Calculated properties

r²SCAN, from the Fermi surface run on Zr-Co-Ga compound Zr2Co2Ga (Immm) finished: mean intraband plasma frequency = 3.81 eV